DFT results

r2SCAN gives ZrRu2 [P63/mmc] an ε_1 at 633 nm of -9.9 and an imaginary part of the dielectric constant at a wavelength of 633 nm of 42.
r2SCAN gives the Ho2Cu(SO4)2(TeO3)2(011) surface [P-1] (top layer half a plane of O, then half a plane of S2O2, O, half a plane of O and Ho) (remark: 4f moments left out) a sphere-integrated magnetisation of the outermost copper atoms of 0.67 Bohr magnetons.
r2SCAN+U predicts that InGaVF6 [P312] has an energy above the hull (EAH) of 40 meV per atom and a calculated density of 3.95 g/cm³.
r2SCAN+U gives MnGe2O6 [P4_2/mnm] a single-crystal elastic constant C11 of 328 GPa, a single-crystal elastic constant C12 of 208 GPa, a single-crystal elastic constant C13 of 164 GPa, a single-crystal elastic constant C33 of 565 GPa, a single-crystal elastic constant C44 of 162 GPa and a single-crystal elastic constant C66 of 252 GPa.
MACE-MPA-0+D3(BJ) (machine-learned potential) predicts that C6H12N2S4 [P-1] (under 1 GPa) (remark: doubtful: it relaxed to a cell whose proportions differ from the given one's by over 8%) has a volume per atom of 10.4 A^3/atom.
vdW-DF2 gives the Al_Fe defect in Sc2FePt [Fm-3m] (1 out of 8) (remark: doubtful) a substitution energy E_sub of -0.50 eV.
r2SCAN gives Rb2Mg3CdF12 [R-3m] a mean Bader effective charge Q_B of Rb of 0.94 e, a mean Bader effective charge Q_B of Mg of 1.79 e, a mean Bader effective charge Q_B of Cd of 1.73 e and a mean Bader effective charge Q_B of F of -0.75 e.
PET-OMat-S (machine-learned potential) predicts that LaZnGa [C2/m] has a Voigt–Reuss–Hill shear modulus of 36.04 GPa, an aggregate Young's modulus Y (VRH) of 87.63 GPa, a total energy with respect to the Imm2 structure of -3.68 meV per atom, a Poisson's ratio ν_H in the Hill approximation of 0.216, a v_L (polycrystal) of 3.873 km s⁻¹ and a speed of sound (shear waves, polycrystal) of 2.332 km s⁻¹.